With DFT (r2SCAN), we obtain for SrCa3LaYHf8Cu3Te6 [No. 139] a surface energy of the lowest termination of the easiest face of 0.29 J/m² and a work function of the lowest termination of the easiest face of 2.68 eV.